Simulation summary

YNi2Ga5 [Immm] by DFT-PBEsol -> magnetic moment per formula unit 0.00 μB